Simulation summary

Crystal  Symmetry  Theory  Remark  Result  observed
Y4FeRuCo2  Pm  PBEsol+DMFT  -  coefficient of the T-linear term in the electronic heat capacity 52.792 mJ/(mol K²)  -
ScPd$_{4}$ZnGa$_{2}$  P4/mmm  PBEsol+DMFT  -  coefficient of the T-linear term in the electronic heat capacity 8.024 mJ/(mol K²)  -
CsHgPu$_{2}$Cl$_{8}$  P2/m  r2SCAN+rVV10  -  distance to the convex hull 171 meV per atom; cohesive energy E$_{c}$ 3.65 eV per atom; total DOS at the Fermi energy 0.89 per eV per atom; unenhanced Sommerfeld coefficient γ 25.1 mJ/(mol K²); crystallographic density D$_{x}$ 4.52 g cm⁻³; SOC-corrected formation energy -2.025 eV per atom  -
MnFe$_{2}$  I4$_{1}$/amd  DFT-r2SCAN  -  distance to the convex hull 101 meV per atom; cohesive energy E$_{c}$ 4.09 eV per atom; total DOS at the Fermi energy 0.35 per eV per atom; unenhanced Sommerfeld coefficient γ 2.52 mJ/(mol K²); crystallographic density D$_{x}$ 7.19 g cm⁻³  -
Y$_{3}$Ge$_{3}$Si$_{2}$  P$\bar{6}$2m  DFT-r2SCAN  -  distance to the convex hull 10 meV per atom; cohesive energy E$_{c}$ 4.91 eV per atom; total DOS at the Fermi energy 0.48 per eV per atom; unenhanced Sommerfeld coefficient γ 9.12 mJ/(mol K²); crystallographic density D$_{x}$ 5.38 g cm⁻³  -
Cu5Zn2Ga2  C2/m  DFT-r2SCAN  -  distance to the convex hull 45 meV per atom; cohesive energy E$_{c}$ 3.20 eV per atom; total DOS at the Fermi energy 0.25 per eV per atom; unenhanced Sommerfeld coefficient γ 5.31 mJ/(mol K²); crystallographic density D$_{x}$ 8.25 g cm⁻³  -
VCo5  Cmmm  PBEsol+DMFT  -  coefficient of the T-linear term in the electronic heat capacity 36.150 mJ/(mol K²)  -
Ni$_{3}$InSn$_{2}$  P6/mmm  r2SCAN, harmonic, at constant volume  -  harmonic heat capacity C$_{V}$ at 298 K (r2SCAN) 142.2 J/(mol K)  -
Ba$_{3}$Pd$_{4}$P$_{4}$  C2/m  DFT-r2SCAN  -  distance to the convex hull 52 meV per atom; cohesive energy E$_{c}$ 4.24 eV per atom; total DOS at the Fermi energy 0.51 per eV per atom; unenhanced Sommerfeld coefficient γ 13.1 mJ/(mol K²); crystallographic density D$_{x}$ 6.66 g cm⁻³  -
Ti$_{2}$ZnAl$_{3}$  Cmmm  PBEsol+DMFT  -  coefficient of the T-linear term in the electronic heat capacity 8.628 mJ/(mol K²)  -
Pt$_{3}$In$_{2}$ co-doped with Au (1 of 12 Pt sites) and Zn (2 of 8 In sites)  -  DFT-r2SCAN  -  volume change vs. the unreacted elements -1.42 %; formation enthalpy -0.517 eV/atom; decomposition energy (compound minus competing phases) 0.046 eV/atom  -
LiInP$_{2}$O$_{7}$  P2$_{1}$  DFT-r2SCAN  -  isochoric heat capacity C$_{V}$ at T = 50 K 26 J/(mol K); isochoric heat capacity C$_{V}$ at T = 100 K 70 J/(mol K); isochoric heat capacity C$_{V}$ at T = 200 K 136 J/(mol K); isochoric heat capacity C$_{V}$ at T = 298 K 177 J/(mol K); isochoric heat capacity C$_{V}$ at T = 600 K 236 J/(mol K); isochoric heat capacity C$_{V}$ at T = 1000 K 258 J/(mol K)  -
B2 CoAl  Pm$\bar{3}$m  DFT-r2SCAN  -  distance to the convex hull 0.0 meV per atom; cohesive energy E$_{c}$ 4.70 eV per atom; total DOS at the Fermi energy 0.18 per eV per atom; unenhanced Sommerfeld coefficient γ 0.86 mJ/(mol K²); crystallographic density D$_{x}$ 6.27 g cm⁻³  density 6.14 g/cm³ (B2, from lattice parameters)
PdPt$_{4}$Ni$_{3}$  I4/mmm  PBEsol+DMFT  -  coefficient of the T-linear term in the electronic heat capacity 52.880 mJ/(mol K²)  -
Sr$_{4}$Pt$_{2}$Ag  R$\bar{3}$m  DFT-r2SCAN  -  distance to the convex hull 54 meV per atom; cohesive energy E$_{c}$ 3.66 eV per atom; total DOS at the Fermi energy 0.60 per eV per atom; unenhanced Sommerfeld coefficient γ 9.87 mJ/(mol K²); crystallographic density D$_{x}$ 6.89 g cm⁻³; SOC-corrected formation energy -0.572 eV per atom  -
CsEuBr$_{3}$  Pnma  r2SCAN+rVV10  -  50 K vibrational entropy 75.0 J/(mol K); 100 K vibrational entropy 144.0 J/(mol K); 200 K vibrational entropy 225.0 J/(mol K); 298 K vibrational entropy 273.5 J/(mol K); 600 K vibrational entropy 360.0 J/(mol K); 1000 K vibrational entropy 423.5 J/(mol K)  -
Ba$_{4}$Sb$_{6}$O$_{19}$  I23  DFT-r2SCAN  -  isochoric heat capacity C$_{V}$ at T = 50 K 96 J/(mol K); isochoric heat capacity C$_{V}$ at T = 100 K 232 J/(mol K); isochoric heat capacity C$_{V}$ at T = 200 K 435 J/(mol K); isochoric heat capacity C$_{V}$ at T = 298 K 551 J/(mol K); isochoric heat capacity C$_{V}$ at T = 600 K 670 J/(mol K); isochoric heat capacity C$_{V}$ at T = 1000 K 702 J/(mol K)  -
Sc$_{12}$Ni$_{6}$Cu  Im$\bar{3}$  DFT-r2SCAN  -  distance to the convex hull 58 meV per atom; cohesive energy E$_{c}$ 4.50 eV per atom; total DOS at the Fermi energy 1.01 per eV per atom; unenhanced Sommerfeld coefficient γ 45.2 mJ/(mol K²); crystallographic density D$_{x}$ 4.46 g cm⁻³  -
Na$_{2}$CdSn  P6$_{3}$/mmc  DFT-r2SCAN  -  distance to the convex hull 0.0 meV per atom; cohesive energy E$_{c}$ 1.90 eV per atom; total DOS at the Fermi energy 0.06 per eV per atom; unenhanced Sommerfeld coefficient γ 0.56 mJ/(mol K²); crystallographic density D$_{x}$ 4.23 g cm⁻³; SOC-corrected formation energy -0.282 eV per atom  -
a-Zr$_{0.55}$Si$_{0.36}$Ta$_{0.09}$O$_{x}$  -  r2SCAN+rVV10  a learned potential made the glass  S$_{vib}$(300 K) 2.09 k_B per atom; zero-point energy 81.3 meV per atom  -
Ti3NiAl2C  Fd-3m  DFT-r2SCAN  -  distance to the convex hull 0.0 meV per atom; cohesive energy E$_{c}$ 5.53 eV per atom; total DOS at the Fermi energy 0.81 per eV per atom; unenhanced Sommerfeld coefficient γ 13.37 mJ/(mol K²); crystallographic density D$_{x}$ 4.80 g cm⁻³  -
Pd$_{3}$Co$_{2}$In$_{2}$  C2/m  PBEsol+DMFT  -  coefficient of the T-linear term in the electronic heat capacity 78.33 mJ/(mol K²)  -
V2Ni4Pt3  C2/m  DFT-r2SCAN  -  distance to the convex hull 47 meV per atom; cohesive energy E$_{c}$ 5.34 eV per atom; total DOS at the Fermi energy 0.78 per eV per atom; unenhanced Sommerfeld coefficient γ 16.47 mJ/(mol K²); crystallographic density D$_{x}$ 13.52 g cm⁻³; SOC-corrected formation energy -0.343 eV per atom  -
Ca8Pt2Au  Cm  DFT-r2SCAN  -  distance to the convex hull 74 meV per atom; cohesive energy E$_{c}$ 3.44 eV per atom; total DOS at the Fermi energy 0.68 per eV per atom; unenhanced Sommerfeld coefficient γ 17.5 mJ/(mol K²); crystallographic density D$_{x}$ 4.48 g cm⁻³; SOC-corrected formation energy -0.565 eV per atom  -
Zr$_{2}$FeZn  Cmmm  PBEsol+DMFT  -  coefficient of the T-linear term in the electronic heat capacity 18.904 mJ/(mol K²)  -
BaRuAl3  Pm-3m  DFT-r2SCAN  -  distance to the convex hull 91 meV per atom; cohesive energy E$_{c}$ 4.30 eV per atom; total DOS at the Fermi energy 0.37 per eV per atom; unenhanced Sommerfeld coefficient γ 4.40 mJ/(mol K²); crystallographic density D$_{x}$ 4.72 g cm⁻³  -
HfV$_{6}$Sn$_{4}$  R$\bar{3}$m  DFT-r2SCAN  -  distance to the convex hull 55 meV per atom; cohesive energy E$_{c}$ 4.48 eV per atom; total DOS at the Fermi energy 0.43 per eV per atom; unenhanced Sommerfeld coefficient γ 11.1 mJ/(mol K²); crystallographic density D$_{x}$ 8.38 g cm⁻³; SOC-corrected formation energy -0.166 eV per atom  -
Cd$_{2}$SnGeAs$_{4}$  I$\bar{4}$  r2SCAN+rVV10  -  50 K vibrational entropy 50.4 J/(mol K); 100 K vibrational entropy 121.6 J/(mol K); 200 K vibrational entropy 232.0 J/(mol K); 298 K vibrational entropy 304.8 J/(mol K); 600 K vibrational entropy 440.8 J/(mol K); 1000 K vibrational entropy 541.6 J/(mol K)  -
LaPd$_{7}$As$_{2}$  I4/mmm  DFT-r2SCAN  -  distance to the convex hull 76 meV per atom; cohesive energy E$_{c}$ 4.39 eV per atom; total DOS at the Fermi energy 0.41 per eV per atom; unenhanced Sommerfeld coefficient γ 9.6 mJ/(mol K²); crystallographic density D$_{x}$ 9.76 g cm⁻³  -
La$_{4}$BiNS$_{2}$  Cmcm  r2SCAN+rVV10  -  distance to the convex hull 86 meV per atom; cohesive energy E$_{c}$ 5.71 eV per atom; total DOS at the Fermi energy 0.45 per eV per atom; unenhanced Sommerfeld coefficient γ 8.56 mJ/(mol K²); crystallographic density D$_{x}$ 6.38 g cm⁻³; SOC-corrected formation energy -1.904 eV per atom  -
SrHfO3  R-3  DFT-r2SCAN  -  isochoric heat capacity C$_{V}$ at T = 50 K 20.0 J/(mol K); isochoric heat capacity C$_{V}$ at T = 100 K 47.0 J/(mol K); isochoric heat capacity C$_{V}$ at T = 200 K 82.5 J/(mol K); isochoric heat capacity C$_{V}$ at T = 298 K 100.5 J/(mol K); isochoric heat capacity C$_{V}$ at T = 600 K 117.5 J/(mol K); isochoric heat capacity C$_{V}$ at T = 1000 K 122.0 J/(mol K)  SrHfO3 (Pnma): heat capacity 103.9 J/(mol K) (300 K)
SrCa$_{2}$Te$_{3}$  P$\bar{3}$m1  PET-OMAD-S (machine-learned potential)  -  lowest optical phonon frequency at Γ (imaginary shown as negative) 68.22 1/cm; mean linear expansion coefficient α at 300 K 18.07 ppm/K; basal-plane linear expansion coefficient α$_{⊥}$ at 300 K 14.70 ppm/K; linear thermal expansion coefficient parallel to the c axis at 300 K 24.80 ppm/K; thermodynamic Grüneisen parameter γ$_{th}$ at 300 K 1.547; isobaric heat capacity at 300 K 149.16 J/(mol K)  -